Cd$_2$TeS [P$\bar{4}$m2, #115] | r2SCAN meta-GGA (remark: signs depend on the cell's orientation) | second harmonic generation (SHG) coefficient d$_{31}$: 30.2 pm/V